Within r2SCAN, Ca<sub>2</sub>Pd<sub>4</sub>ZnSb<sub>3</sub> (P-4m2, No. 115) is found to have a computed band gap of 0.0 eV.
Within HSE06, Pt<sub>3</sub>Se<sub>4</sub> (P2/m, No. 10) is found to have a computed band gap of 0.0 eV.